Simulation summary

Compound & Symmetry & Functional & Remark & Result \\
\hline
monoclinic Be$_2$AlGeSiN$_5$ & Cc & HSEsol & - & calculated band gap 6.11 eV \\
orthorhombic CaRh$_5$Sb$_2$ & Immm & r²SCAN & metallic, and in good metals electrons carry most of the heat & bulk over shear modulus 3.07; longitudinal sound speed 4.76 km/s; transverse sound speed 2.27 km/s; mean sound speed 2.55 km/s; Debye temperature 288 K; minimum lattice thermal conductivity 0.75 W/(m K) \\